[r²SCAN+rVV10+SOC] HfTa3P4 (Pm-3m): volume of the unit cell = 130.6 Å³, number of formula units Z = 1, volume per atom = 16.33 Å³
[PBEsol] Ba₁₁O₁₆PdSr₄ (I4/mmm): volume of the unit cell (Z = 2) = 1228 Å³, volume per atom = 19.19 Å³
[r²SCAN] Fe3AlN4 (P-43m): unit cell volume (8 atoms) = 87.44 Å³
[PET-OMat-S (machine-learned potential)] LaPb₂Ru₃ (P6/mmm): unit-cell volume = 128.1 Å³, number of formula units Z = 1, volume per atom = 21.36 Å³